Simulation summary

Formula; Symmetry; Functional; Result
LaPdBi; F-43m; optB86b-vdW; "volume of the conventional unit cell 327.7 Å³; number of formula units Z 4"
Ca2TiSnO6; R3; r2SCANh; "cell volume V (hexagonal axes) 379.8 Å³; number of atoms in the cell 30"
Ca₂MnRh₃As₄ (calcium manganese rhodium arsenide); P-4m2, #115; r2SCAN; "unit cell volume (10 atoms) 183.0 Å³; volume per atom 18.30 Å³"
intermetallic Li₂AlSn₄; P4/mbm, #127; r2SCAN; "unit cell volume 309.3 Å³; number of formula units Z 2"
intermetallic Nb₃Al₂Mo₃; Immm, #71; HSE06; "cell volume (Z = 2) 259.1 Å³; volume per atom 16.19 Å³"
intermetallic Ti₂Cd; I4/mmm, #139; HSE06; "unit-cell volume 109.4 Å³; number of atoms in the cell 6; volume per atom 18.24 Å³"
Ra₂NpS₆ (radium neptunium sulfide); P4₂/nmc, #137; r2SCAN+rVV10; "volume of the unit cell 485.8 Å³; number of atoms in the cell 18; volume per atom 26.99 Å³"
PtF₆ (platinum hexafluoride); Pnma, #62; r2SCAN+rVV10; "unit cell volume 355.9 Å³; number of formula units Z 4; volume per atom 12.71 Å³"